Calculated properties

PbZrF6 (lead hexafluorozirconate) (space group Cmme) was studied in SevenNet-0+D3(BJ) (machine-learned potential), where its volume of the conventional unit cell (Z = 4) equals 463.9 Å³.

BNbC2 (space group R3m) was studied in PBE, where its volume of the conventional unit cell (hexagonal axes) equals 123.8 Å³ and its number of atoms in the cell equals 12.

Within r2SCAN, Fe3NbO6 (space group Cc) is found to have a volume of the conventional unit cell (80 atoms) of 903.2 Å³ and a volume per atom of 11.29 Å³.

Within r2SCAN, Ba7VW8O32 (space group P1) is found to have a volume of the conventional unit cell of 783.8 Å³ and a number of formula units Z of 1.

Within r2SCAN+rVV10, Rb2Na3InI6 (space group C2/m) is found to have a volume of the conventional unit cell of 935.8 Å³, a number of atoms in the cell of 24 and a volume per atom of 38.99 Å³.

Mg4Pt3H5 (space group I4mm) was studied in r2SCAN, where its volume of the conventional unit cell (24 atoms) equals 269.3 Å³.

Ti2Be2InC2 (space group R-3m) was studied in r2SCAN, where its volume of the conventional unit cell (hexagonal axes, 21 atoms) equals 241.1 Å³ and its volume per atom equals 11.48 Å³.

Within GAM, Sn3GeTe4 (space group Cmmm) is found to have a volume of the conventional unit cell (16 atoms) of 555.7 Å³.

Within r2SCAN, Fe2TeSe3 (space group Pm) is found to have a volume of the conventional unit cell (6 atoms) of 106.0 Å³.

Within PBEsol, SnSi7 (space group Pmm2) is found to have a volume of the conventional unit cell (8 atoms) of 172.4 Å³.

Within SevenNet-l3i5 (machine-learned potential), ZrMo3C4 (space group I4/mmm) is found to have a volume of the conventional unit cell of 176.8 Å³, a number of atoms in the cell of 16 and a volume per atom of 11.05 Å³.

Y3RuZn2 (space group Cmmm) was studied in r2SCAN, where its volume of the conventional unit cell equals 517.9 Å³ and its number of formula units Z equals 4.

In2Al2NSb3 (space group Pmm2) was studied in LDA, where its volume of the conventional unit cell (8 atoms) equals 198.4 Å³.

Within r2SCAN, Ca5Pd (space group Pnma) is found to have a volume of the conventional unit cell of 854.9 Å³ and a number of formula units Z of 4.

CoPd3 (space group Cmmm) was studied in MS0 (remark: doubtful: the cell isn't fully relaxed), where its volume of the conventional unit cell equals 110.1 Å³ and its number of atoms in the cell equals 8.

Within r2SCAN, CeMnGe (space group P4/nmm) is found to have a volume of the conventional unit cell (6 atoms) of 131.6 Å³ and a volume per atom of 21.93 Å³.

Cu2ZnZrSe4 (space group I-42m) was studied in AM05, where its volume of the conventional unit cell (Z = 2) equals 360.8 Å³.

BaMg2P2 (space group P-3m1) was studied in r2SCAN, where its volume of the conventional unit cell (Z = 1) equals 125.6 Å³ and its volume per atom equals 25.13 Å³.

Within SevenNet-l3i5 (machine-learned potential), Ta7CrN8 (space group P-3m1) is found to have a volume of the conventional unit cell (Z = 1) of 171.8 Å³ and a volume per atom of 10.74 Å³.

Ni2NBr (space group P-4m2) was studied in PBEsol, where its volume of the conventional unit cell equals 58.13 Å³ and its number of atoms in the cell equals 4.

Within r2SCAN, Ba2SbTe (space group P2_1/c) is found to have a volume of the conventional unit cell (Z = 4) of 720.3 Å³.

orthorhombic perovskite lanthanum gallate was studied in SevenNet-0 (machine-learned potential), where its volume of the conventional unit cell equals 244.8 Å³ and its number of atoms in the cell equals 20.

Ag3SbS2TeSe (space group P1) was studied in r2SCAN, where its volume of the conventional unit cell (Z = 1) equals 214.7 Å³.

V6CrOs3Ru2 (space group Immm) was studied in r2SCAN+rVV10, where its volume of the conventional unit cell equals 315.3 Å³, its number of atoms in the cell equals 24 and its volume per atom equals 13.14 Å³.